DFT results

compound  space group  system  method  electronic specific heat coefficient [mJ/(mol K²)]  experimental value
Ti$_4$NbCo  P4/mmm, tetragonal  -  PBEsol+DMFT  20.736  -
Co$_3$Rh  Pm$\bar{3}$m, cubic  with the lattice vectors of Ir$_3$Rh  PBEsol+DMFT  228.96  -
Zr$_2$NbIn  P4/mmm, tetragonal  -  PBEsol+DMFT  9.800  -
Ni$_6$AlTe$_2$  I4mm, tetragonal  -  PBEsol+DMFT  14.751  -
IrNi$_7$  Fm$\bar{3}$m, cubic  ε_[001] = +3%, uniaxial  PBEsol+DMFT  80.32  -
FeCo8  I4/mmm  -1% uniaxial strain along [110]  PBEsol+DMFT  103.86  -
Lu$_2$Cr$_2$CSi$_2$  Fmmm, orthorhombic  -  PBEsol+DMFT  18.207  -
NbMoPt$_4$  Pmmm, orthorhombic  -  PBEsol+DMFT  9.492  -
A15 Cr3Rh  Pm-3n  -  PBEsol+DMFT  23.504  Sommerfeld coefficient = 34.6 mJ/(mol K²) (β A15)
VCo$_4$Ga$_3$  I4/mmm, tetragonal  -  PBEsol+DMFT  51.800  -
CrMn$_2$Co  P4/mmm, tetragonal  -  PBEsol+DMFT  83.92  -
Sr$_2$TiRuO$_6$  P4/mmm, tetragonal  P4/mmm configuration, 67% heteroatomic pairs  PBEsol+DMFT  28.70  -
IrNiCu  I4mm, tetragonal  P = 5 GPa  PBEsol+DMFT  11.196  -
HfVCS  P$\bar{6}$m2, hexagonal  with the lattice vectors of HfNbCS  PBEsol+DMFT  8.100  -
MgTi$_3$N  Pm$\bar{3}$m, cubic  -  PBEsol+DMFT  8.975  -
Sc$_5$Co$_4$Ga(110) surface  P4/mmm, tetragonal  4.4-Å-thick slab  PBEsol+DMFT  38.16  -